{"compound": "H6 Ir1 Rb1 Sr1", "space_group": "F-43m", "method": "r2SCAN shifted to the HSE06 gap", "long-wavelength refractive index": 1.86, "ε_inf": 3.46, "real part of the complex refractive index at 589 nm": 1.90, "Abbe number (νd)": 31, "photon energy at which the direct absorption coefficient reaches 1 μm⁻¹ [eV]": 4.59, "calculated blueshift of the absorption onset from the bandgap [eV]": 0.14}
{"compound": "Bi2 S5 Zr1", "space_group": "Cmcm", "method": "r2SCAN+rVV10 shifted to the HSE06 gap", "long-wavelength refractive index": 3.06, "ε_inf": 9.39, "real part of the complex refractive index at 589 nm": 3.78, "Δn(λ → ∞)": 0.258, "optical birefringence at 589 nm": 0.768, "photon energy at which the direct absorption coefficient reaches 1 μm⁻¹ [eV]": 2.19}
{"compound": "C6H15NO2", "space_group": "P-1", "method": "r2SCAN+rVV10 shifted to the HSE06 gap", "long-wavelength refractive index": 1.53, "ε_inf": 2.34, "real part of the complex refractive index at 589 nm": 1.54, "Δn(λ → ∞)": 0.081, "optical birefringence at 589 nm": 0.086, "Abbe number (νd)": 69}
{"compound": "C8H18MnN16O6", "space_group": "P-1", "method": "r2SCAN+rVV10 shifted to the HSE06 gap", "long-wavelength refractive index": 1.72, "ε_inf": 2.95, "real part of the complex refractive index at 589 nm": 1.76, "Δn(λ → ∞)": 0.477, "optical birefringence at 589 nm": 0.542, "Abbe number (νd)": 24}
{"compound": "Cd1 Cl6 Mg1 Pb1", "space_group": "P-31c", "method": "r2SCAN+rVV10 shifted to the HSE06 gap", "long-wavelength refractive index": 1.89, "ε_inf": 3.58, "real part of the complex refractive index at 589 nm": 1.94, "Δn(λ → ∞)": 0.012, "optical birefringence at 589 nm": 0.012, "Abbe number (νd)": 27}
{"compound": "N1 S3 Sb3", "space_group": "P63/m", "method": "r2SCAN+rVV10 shifted to the HSE06 gap", "long-wavelength refractive index": 3.98, "ε_inf": 15.9, "Δn(λ → ∞)": 2.539, "optical birefringence at 589 nm": 0.809, "photon energy at which the direct absorption coefficient reaches 1 μm⁻¹ [eV]": 1.32, "calculated blueshift of the absorption onset from the bandgap [eV]": 0.04}
{"compound": "Fe1 Mg14 O16 Zn1", "space_group": "P4/mmm", "method": "r2SCAN+U shifted to the HSE06 gap", "long-wavelength refractive index": 1.76, "ε_inf": 3.10, "real part of the complex refractive index at 589 nm": 1.78, "Δn(λ → ∞)": 0.012, "optical birefringence at 589 nm": 0.014, "Abbe number (νd)": 49}
{"compound": "Ba1 Fe1 N3", "space_group": "Pmc21", "method": "r2SCAN shifted to the HSE06 gap", "long-wavelength refractive index": 3.40, "ε_inf": 11.5, "real part of the complex refractive index at 589 nm": 2.93, "Δn(λ → ∞)": 1.010, "optical birefringence at 589 nm": 3.310, "photon energy at which the direct absorption coefficient reaches 1 μm⁻¹ [eV]": 1.17}